Simulation summary

| Formula | Symmetry | Functional | Result |
|---|---|---|---|
| gallium chromium titanium selenide (GaCrTi<sub>3</sub>Se<sub>8</sub>) | #160 | r²SCAN | effective hole mass parallel to the ab plane 6.9 m_0; hole eff. mass (c direction) 7.0 m_0 |
| C4H5AgN4O3 | P2_1 | r²SCAN+rVV10 | m*<sub>h</sub> (17° off [10−1]) 1.4 m_0; hole effective mass at 32 degrees from the direction perpendicular to the bc plane 2.8 m_0 |
| Tl3PO4 | P63 | r²SCAN | effective hole mass parallel to the ab plane 1.9 m_0; hole eff. mass (c direction) 0.84 m_0 |
| Ac4Co3FeO12 | P-1 | r²SCAN+U | hole band mass in a direction inclined at 3° to [001] 0.38 m_0; m*<sub>h</sub> (21° off [110]) 0.59 m_0; m*<sub>h</sub> (21° off [1−10]) 0.63 m_0 |